First-principles data

HSE06 gives the C–O complex (C_i–O_i) in 4H-SiC a complex binding energy (Fermi level at the valence band maximum, > 0 is attractive) of 2.60 eV, a complex binding energy (Fermi level in the middle of the gap, > 0 is attractive) of 2.82 eV, a complex binding energy (Fermi level at the conduction band minimum, > 0 is attractive) of 0.74 eV and a complex binding energy (neutral pair from neutral constituents, > 0 is attractive) of 2.40 eV.
r²SCAN gives Hf2CrN (space group P63/mmc, no. 194) (remark: not the ground state) a density of 11.38 g/cc, an average nearest-neighbor distance ⟨d_NN⟩ of 2.416 angstrom, a lattice constant a of 3.154 angstrom, a lattice constant c of 14.32 angstrom and an average nearest-neighbor distance at the 12-coordinate Cr site of 3.024 angstrom.
r2SCAN+U predicts that perovskite CdVO3 (space group Pnma) has a principal component of the electric field gradient at the cadmium site of -6.23 ×10²¹ V/m², a quadrupole asymmetry parameter for cadmium of 0.41, a principal component of the electric field gradient at the vanadium site of -3.23 ×10²¹ V/m², a quadrupole asymmetry parameter for vanadium of 0.73, a V quadrupolar coupling constant C_Q (absolute value) of 4.06 MHz and a max. NQR freq. (V) of 0.821 MHz.
r²SCAN gives the (100) surface of Zr9Co7In14 (space group Fm-3m) (ending in half a plane of In over Co) a μ_loc (topmost Co atoms) of 1.12 μB.
LDA predicts that Hf3ZnN (space group Pm-3m, no. 221) has an atomic volume of 16.0 A^3/atom.
LDA predicts that CaP2 (space group P21/m, no. 11) (remark: doubtful: it includes the strain energy of another functional's geometry) has a formation energy from the elements of -0.86 eV per atom.
r2SCAN+U predicts that NaLi3CoTeO6 (space group C2) has a splitting between the top valence band and the next same-spin band of 0.10 eV.
r²SCAN gives Zr2V3Ru (space group P63/mmc, no. 194) an average on-site force constant of Zr of 161 N/m, an average on-site force constant of V of 137 N/m and an average on-site force constant of Ru of 183 N/m.